{"formula": "KAg2MoCl8", "sg": "#2", "xc": "DFT-HSE06", "computed energy gap for one spin direction [eV]": 2.53}
{"formula": "TlMgRu2O8", "sg": "#12", "xc": "DFT-HSE06", "computed energy gap for one spin direction [eV]": 2.83}
{"formula": "Cs4KMn3Br12", "sg": "#229", "xc": "DFT-HSE06", "computed energy gap for one spin direction [eV]": 4.69}
{"formula": "Ba3BiO6", "sg": "#14", "xc": "DFT-HSE06", "computed energy gap for one spin direction [eV]": 3.84}
{"formula": "Zr2(PO4)3", "sg": "Pbcn", "xc": "DFT-HSE06", "computed energy gap for one spin direction [eV]": 6.62}
{"formula": "K2Cd2F7", "sg": "#65", "xc": "DFT-HSE06", "computed energy gap for one spin direction [eV]": 6.64}
{"formula": "CsAm2Cl8", "sg": "#12", "xc": "DFT-HSE06", "computed energy gap for one spin direction [eV]": 5.71}